We ran PBEsol+DMFT on the (11-20) surface of LiTiTe2 [P-3m1] (9.7 Å film) and found that its Sommerfeld coefficient γ is 8.524 mJ/(mol K²).

We ran PBEsol+DMFT on TaOsRh2 [P4/mmm] and found that its Sommerfeld coefficient γ is 8.608 mJ/(mol K²).

We ran PBEsol+DMFT on BaVNiP2 [I-4m2] and found that its Sommerfeld coefficient γ is 30.610 mJ/(mol K²).

We ran PBEsol+DMFT on the Ti2Al5 (100) surface [C2/m] (d_slab = 5.7 Å) and found that its Sommerfeld coefficient γ is 24.304 mJ/(mol K²).

We ran PBEsol+DMFT on Ti5Ru [P63/mmc] and found that its Sommerfeld coefficient γ is 33.006 mJ/(mol K²).

When HfRhAu2 [P4/mmm] is calculated with PBEsol+DMFT, the Sommerfeld coefficient γ is 8.684 mJ/(mol K²).

When the Hf3Fe2In (101) surface [P4/mmm] (d_slab = 11.7 Å) is calculated with PBEsol+DMFT, the Sommerfeld coefficient γ is 18.918 mJ/(mol K²).

When Zr2VC3 [P4/mmm] is calculated with PBEsol+DMFT, the Sommerfeld coefficient γ is 7.314 mJ/(mol K²).

We ran PBEsol+DMFT on Sc2FeCo3 [R-3m] (-1.6% biaxial strain in the (0001) plane) and found that its Sommerfeld coefficient γ is 41.532 mJ/(mol K²).

When IrNi3Cu4 [I4/mmm] (under an applied pressure of 15 GPa) is calculated with PBEsol+DMFT, the Sommerfeld coefficient γ is 56.888 mJ/(mol K²).

When CaPd2GeSi [I4mm] is calculated with PBEsol+DMFT, the Sommerfeld coefficient γ is 5.740 mJ/(mol K²).

We ran PBEsol+DMFT on V6GaNi [Pm-3] and found that its Sommerfeld coefficient γ is 58.600 mJ/(mol K²).